Simulation summary

According to r2SCAN+rVV10, Mg(OH)2 (space group Pmc21, no. 26) has a conventional cell volume (20 atoms) of 160.4 Å³.
According to DFT-PBEsol, Sr2ZrPbO6 (space group C2/m, no. 12) has a cell volume (Z = 2) of 283.3 Å³.
According to DFT-r2SCAN, CaSn2S3 (space group I4/mmm, no. 139) has a unit cell volume of 290.8 Å³ and a number of formula units Z of 2.
According to PET-OMAD-S+D3(BJ) (machine-learned potential), Li2SbBiO6 (space group R3) has a cell volume V (hexagonal axes) of 342.8 Å³ and a number of atoms in the cell of 30.
According to SOGGA, TaW2 (space group Fd-3m, no. 227) has a unit cell volume of 407.2 Å³ and a number of atoms in the cell of 24.
According to DFT-PBEsol, ScCu2PS2 (space group I4/mmm, no. 139) has a unit cell volume of 214.4 Å³ and a number of formula units Z of 2.
According to DFT-r2SCAN, TiIrRhIn (space group I-4m2, no. 119) has a unit-cell volume (Z = 2) of 124.7 Å³.
At the SevenNet-l3i5 (machine-learned potential) level, antiperovskite Ca3PbO shows a volume of the conventional unit cell of 116.3 Å³ and a number of formula units Z of 1.
According to HISS+SOC, Ta2NbCN2 (space group Ama2, no. 40) has a cell volume V of 274.1 Å³ and a number of formula units Z of 4.
At the DFT-r2SCAN level, Na2Pb2MgO6 (space group C2/m, no. 12) shows a conventional cell volume (Z = 2) of 301.4 Å³ and a volume per atom of 13.70 Å³.
At the DFT-r2SCAN level, SrNi2F6 (space group I-42m, no. 121) shows a volume of the conventional unit cell of 239.2 Å³ and a number of atoms in the cell of 18.
At the r2SCAN+rVV10 level, Sr2MgTeO6 (space group C2/m) shows a cell volume (Z = 2) of 246.4 Å³.
According to r2SCAN+U, BaFe(SO4)2 (space group P-1) has a conventional cell volume of 163.9 Å³, a number of atoms in the cell of 12 and a volume per atom of 13.66 Å³.
At the MACE-MPA-0 (machine-learned potential) level, BaAg2SiS3Se (space group P1) shows a unit cell volume (8 atoms) of 194.9 Å³ and a volume per atom of 24.36 Å³.
At the DFT-PBEsol level, TiTcPdAl (space group F-43m, no. 216) shows a cell volume V of 226.8 Å³ and a number of atoms in the cell of 16.
According to DFT (LDA), Fe2WMoS8 (space group Imm2, no. 44) has a unit cell volume of 382.2 Å³ and a number of formula units Z of 2.